Q: What does DFT (LDA) give for BaCoNiAs₂ in I4̄m2, #119 (remark: doubtful: it includes the strain energy of another functional's geometry)?
A: The ΔHf is -0.65 eV/atom.

Task: estimate the r2SCAN+rVV10 result for Rb₂AcSbTe₄ in P2/m, #10.
Answer: ΔHf -1.16 eV/atom

Task: estimate the hybrid DFT (HSE06) result for ZnSb2Te in R3m.
Answer: ΔHf -0.21 eV/atom

Task: estimate the r2SCAN+U result for FeZr₇Mo₈O₃₂ in C2, #5.
Answer: ΔHf -2.75 eV/atom

Task: estimate the hybrid DFT (HSE06) result for Ni2GaAl in P4/mmm (remark: doubtful: it includes the strain energy of another functional's geometry).
Answer: ΔHf -0.58 eV/atom

Task: estimate the DFT (r2SCAN) result for ScPt₂Ga₂ in P2₁/m, #11.
Answer: ΔHf -0.94 eV/atom

Task: estimate the r2SCAN+rVV10 result for RbAt in Pm-3m.
Answer: ΔHf -1.52 eV/atom

Task: estimate the hybrid DFT (HSE06) result for MgZnSeS in R3m.
Answer: ΔHf -1.21 eV/atom

Q: What does DFT (r2SCAN) give for Mg₂Co₁₂As₇ in P6̄, #174?
A: The ΔHf is -0.16 eV/atom.

Q: What does r2SCAN+rVV10 give for HgAs₂ in I4₁22, #98?
A: The ΔHf is 0.04 eV/atom.

Task: estimate the r2SCAN+rVV10 result for La₆InSe₅ in C2/m, #12.
Answer: ΔHf -1.98 eV/atom

Q: What does PET-OMat-S (machine-learned potential) give for Cu₂Au₂In₃Sn in Pmm2, #25?
A: The ΔHf is -0.09 eV/atom.